Crystal  Symmetry  Method  Result
KNa2PbF8  P2/m  r2SCAN with spin–orbit coupling  magnetic anisotropy constant 0.012 MJ/m³; magnetic anisotropy energy 0.0073 meV per magnetic atom
CrNi2Ir  P4/mmm  r2SCAN with spin–orbit coupling  magnetic anisotropy constant 6.84 MJ/m³; magnetic anisotropy energy 2.0 meV per magnetic atom; magnetic anisotropy field 46 T; magnetic hardness parameter 7.78; bound on the energy product 28 kJ/m³; spin magnetisation 0.38 T
V3Rh2Pd3  Immm  r2SCAN with spin–orbit coupling  magnetic anisotropy constant 0.36 MJ/m³; magnetic anisotropy energy 0.084 meV per magnetic atom
CrRh3Pt12  P4/mmm  r2SCAN with spin–orbit coupling  magnetic anisotropy constant -2.03 MJ/m³; magnetic anisotropy energy -3.0 meV per magnetic atom
MgMnV4O12  C2  r2SCAN with spin–orbit coupling  magnetic anisotropy constant 0.039 MJ/m³; magnetic anisotropy energy 0.060 meV per magnetic atom; magnetic anisotropy field 0.41 T; magnetic hardness parameter 0.94; bound on the energy product 11 kJ/m³; spin magnetisation 0.24 T
MgNiRh4Ga2  P4/mmm  r2SCAN with spin–orbit coupling  magnetic anisotropy constant -0.21 MJ/m³; magnetic anisotropy energy -0.14 meV per magnetic atom; spin magnetisation 0.25 T
FeGa(BO3)2  R-3  r2SCAN with spin–orbit coupling  magnetic anisotropy constant 0.083 MJ/m³; magnetic anisotropy energy 0.046 meV per magnetic atom
MnV2SbO8  Cmmm  r2SCAN with spin–orbit coupling  magnetic anisotropy constant 0.11 MJ/m³; magnetic anisotropy energy 0.027 meV per magnetic atom; spin magnetisation 0.56 T
Fe2Rh5Zn  I4/mmm  r2SCAN with spin–orbit coupling  magnetic anisotropy constant 0.58 MJ/m³
MnGeF6  R-3  r2SCAN with spin–orbit coupling  magnetic anisotropy constant 0.014 MJ/m³; magnetic anisotropy energy 0.0088 meV per magnetic atom
Co4NiIr3  C2/m  r2SCAN with spin–orbit coupling  magnetic anisotropy constant 24.8 MJ/m³; magnetic anisotropy energy 3.1 meV per magnetic atom; magnetic anisotropy field 47 T; magnetic hardness parameter 4.22; bound on the energy product 348 kJ/m³; spin magnetisation 1.32 T
NaVSe2  R-3m  r2SCAN with spin–orbit coupling  magnetic anisotropy constant 0.41 MJ/m³; magnetic anisotropy energy 0.21 meV per magnetic atom; magnetic anisotropy field 3.7 T; magnetic hardness parameter 2.57; bound on the energy product 15 kJ/m³; spin magnetisation 0.28 T